First-principles data

With HSE06, we obtain for 1T-PdS2 a N(E) within ~0.2 eV of EF of 0.167 states/eV per atom and an average electron speed at the Fermi level of 3.642 10⁵ m/s.
Calculations on intermetallic TaPd7 [I4/mmm] ((110) plane strained biaxially by +3%) with PBEsol yield a N(E) within ~0.2 eV of EF of 0.504 states/eV per atom, a strain-induced change in total energy of 29.33 meV atom⁻¹ and a mean in-plane stress σ∥ (positive = tensile) of 10.32 GPa.
With r2SCAN, we obtain for intermetallic TiTaRe2Mo2 [Imm2] (at p = 20 GPa) a N(E) within ~0.2 eV of EF of 0.967 states/eV per atom.
Calculations on the (001) surface of scandium iron phosphide ScFe4P2 [P42/mnm] (d_slab = 7.0 Å) with PBEsol yield a N(E) within ~0.2 eV of EF of 0.844 states/eV per atom, a degree of spin polarisation around EF of -0.52 % and a largest atomic spin magnetic moment of 2.111 Bohr magnetons.
With PBEsol+SOC, we obtain for EuPd5 [P6/mmm] a N(E) within ~0.2 eV of EF of 2.130 states/eV per atom, a largest atomic spin magnetic moment of 6.353 Bohr magnetons and a largest orbital moment magnitude on any atom of 0.808 Bohr magnetons.
Calculations on the lanthanum silver oxide La2Ag2O5 [C2/m] ((100) plane strained biaxially by -3%) with MS0 yield a N(E) within ~0.2 eV of EF of 0.268 states/eV per atom.
With r²SCAN+SOC, we obtain for intermetallic Y2PdAg [P4/mmm] (+2% biaxial strain parallel to (110), zero out-of-plane strain) a N(E) within ~0.2 eV of EF of 0.739 states/eV per atom and a mean in-plane stress σ∥ (positive = tensile) of 3.229 GPa.
Calculations on V2CuC [R3m] with PBEsol yield a N(E) within ~0.2 eV of EF of 0.903 states/eV per atom, an average electron speed at the Fermi level of 2.372 10⁵ m/s, a shear modulus (VRH average) of 58.88 GPa, an aggregate Young's modulus Y (VRH) of 159.8 GPa, an elastic stiffness constant C11 of 300.1 GPa and an elastic stiffness constant C12 of 141.4 GPa.
Calculations on intermetallic MgYScPt2 [I-4m2] ((001) plane strained biaxially by +1.5%) with optB88-vdW yield a N(E) within ~0.2 eV of EF of 0.752 states/eV per atom.
Calculations on rock-salt GaAs [Fm-3m] with PBEsol yield a N(E) within ~0.2 eV of EF of 0.542 states/eV per atom and an average electron speed at the Fermi level of 9.549 10⁵ m/s.
With r²SCAN+SOC, we obtain for LaIrRhSnP [P4/nmm] a N(E) within ~0.2 eV of EF of 0.357 states/eV per atom.
With PBEsol, we obtain for intermetallic Ag6Cu [C2/m] (+5.4% shear, axes [100] and [010]) (remark: doubtful) a N(E) within ~0.2 eV of EF of 0.249 states/eV per atom.